Simulation summary

compound & symmetry & system & theory & result \\
\hline
BaHfSi3O9 & No. 188 & missing silicon atom & r2SCAN with HSE06 band edges & ZPL (e⁻ capture at q = -1) 3.48 eV; Franck–Condon relaxation energy on electron trapping by the -1 charge state 1.90 eV; avg. phonon energy (e⁻ capture at q = -1) 82 meV; classical electron capture barrier ΔE$_{b}$ (initial charge -1) 0.33 eV; vertical emission energy for radiative electron capture by the -1 state 1.58 eV; 300 K emission peak width (FWHM) for capture of a CBM electron by the -1 charge state 0.97 eV \\
Ca3VN3 & Cmcm & S on N's site, site 8g at 0.19 0.62 0.25 & r2SCAN with HSE06 band edges & zero-phonon line for hole capture in charge state 0 1.00 eV; relaxation energy for hole capture in charge state 0 0.36 eV; ⟨ħω⟩ (h⁺ capture, initial q = 0) 63 meV; lower bound on the Huang–Rhys factor S for hole capture in charge state 0 5.8; crossing-point barrier for nonradiative multiphonon hole capture by the center in charge state 0 0.29 eV; emission peak energy for radiative hole capture in charge state 0 0.64 eV \\